Calculated properties

- AgBrCr2Se3 (space group R-3m, No. 166): DFT-PBE formation energy -0.44 eV per atom
- K4O4Pb (space group P-1, No. 2), no spin: DFT-PBE formation energy -1.26 eV per atom
- KO2Sb (space group Pbcm, No. 57): r2SCAN+rVV10 formation energy -1.67 eV per atom
- HfWOs (space group P4mm): DFT-r2SCAN formation energy -0.33 eV per atom
- Ge2SrTi2 (space group I4/mmm, No. 139): DFT-r2SCAN formation energy -0.59 eV per atom
- VSi3 (space group I4/mmm): DFT-PBEsol formation energy 0.00 eV per atom
- Lu3TiH8 (space group Pm-3m): DFT-PBEsol formation energy -0.69 eV per atom
- BO4W (space group I4_1/amd, No. 141): DFT-r2SCAN formation energy -2.26 eV per atom
- strontium nitride bromide (space group R-3m, No. 166): r2SCAN+rVV10 formation energy -1.56 eV per atom
- ClSSm (space group Pmmn, No. 59): DFT-PBE formation energy -2.19 eV per atom
- HfIr3Sb3Zr2 (space group Imm2, No. 44): r2SCAN+D4 formation energy -1.08 eV per atom
- CsO2Sc (space group R-3m, No. 166): DFT-r2SCAN formation energy -2.80 eV per atom
- NiFe2F6 (space group C2/m): r2SCAN+U formation energy -2.41 eV per atom
- cubic double perovskite MnMoO6Sr2: DFT-HSE06 formation energy -2.46 eV per atom
- LaMn3O12V4 (space group C2/m, No. 12): PBE+U formation energy -2.51 eV per atom
- Al2CuRu (space group P4/mmm, No. 123): DFT-r2SCAN formation energy -0.57 eV per atom